DFT results

AlHf4P [I422, no. 97]; r2SCAN; absolute value of the nuclear quadrupole coupling constant of aluminum: 16.9 MHz; max. NQR freq. (Al): 5.07 MHz; principal component of the electric field gradient at the phosphorus site: 2.15 ×10²¹ V/m²; asymmetry parameter of the electric field gradient at P: 0.00